Calculated properties

| crystal | symmetry | system | method | remark | volume [Å³ per atom] |
|---|---|---|---|---|---|
| Pb3TcO6 | Cmc21 | - | r²SCAN+rVV10 | - | 18 |
| Al1 Si1 Ti1 | P3_212 | - | DFT (PBEsol) | - | 15 |
| Al1 Pb1 Sb1 | P-3m1 | - | MACE-MPA-0 (machine-learned potential) | doubtful: it relaxed to a cell whose proportions differ from the given one's by over 8% | 34 |
| Au1 Be2 Pt3 | P4/mmm | - | r2SCAN meta-GGA | - | 13 |
| Br6 Mn1 Na2 Sr1 | R3 | - | r²SCAN+U+rVV10 | - | 30 |
| Ge3 Sn1 | P-6m2 | - | GFN1-xTB (tight binding) | - | 26 |
| Al1 B1 Cu2 S4 | Aem2 | - | vdW-DF-cx | - | 16 |
| Nb2 Se6 Sn1 | P-3m1 | - | r²SCAN+D3(BJ) | - | 23 |
| half-Heusler lithium zinc arsenide | - | -1% uniaxial strain along [110] | SCAN+rVV10 | - | 17 |
| Fe1 O1 Sr3 | Pm-3m | - | SevenNet-l3i5 (machine-learned potential) | - | 28 |
| Pt5InSi | P4/mmm | - | r2SCAN meta-GGA | - | 16 |
| NiAuCu2 | R3m | - | HSE06 hybrid DFT | doubtful | 14 |